DFT results

Within PBEsol+D3(BJ), AgFSeSr [P4/nmm] is found to have a volume of the unit cell (8 atoms) of 149.1 Å³ and a volume per atom of 18.64 Å³.
Cs3AgO2 [P42/mnm] was studied in r²SCAN, where its cell volume V (12 atoms) equals 349.7 Å³ and its volume per atom equals 29.14 Å³.
Within GGA-PBEsol, AuH [P63mc] is found to have a conventional cell volume (Z = 2) of 46.21 Å³.
PbSe3TeZn3 [Pmm2] was studied in r²SCAN, where its cell volume (Z = 1) equals 222.6 Å³ and its volume per atom equals 27.82 Å³.
O6SnSr2Ta [P4/mmm] was studied in MACE-MPA-0 (machine-learned potential), where its unit cell volume (10 atoms) equals 138.8 Å³ and its volume per atom equals 13.88 Å³.
Ba2IrNiO6 [C2/m] was studied in r2SCAN+U, where its cell volume equals 547.6 Å³ and its number of formula units Z equals 4.
Within PET-OMat-S (machine-learned potential), Tl4GaAlSb6 [Pm] is found to have a cell volume V of 430.4 Å³, a number of formula units Z of 1 and a volume per atom of 35.87 Å³.
GeNSc2 [P63/mmc] was studied in r²SCAN, where its unit-cell volume equals 122.7 Å³, its number of atoms in the cell equals 8 and its volume per atom equals 15.34 Å³.
Mg2Pb2SSe3 [P3m1] was studied in PET-OMAD-S (machine-learned potential), where its unit cell volume equals 247.4 Å³, its number of atoms in the cell equals 8 and its volume per atom equals 30.93 Å³.
Within r2SCAN+rVV10, Cl6Li3Sc [C2] is found to have a unit cell volume of 403.4 Å³, a number of atoms in the cell of 20 and a volume per atom of 20.17 Å³.
Within GGA-PBE, Ir4Li2ScTa [R-3m] is found to have a unit cell volume (hexagonal axes, Z = 3) of 354.4 Å³ and a volume per atom of 14.77 Å³.
Within r2SCAN-L, alpha-FeP4 is found to have a unit cell volume (Z = 6) of 437.1 Å³.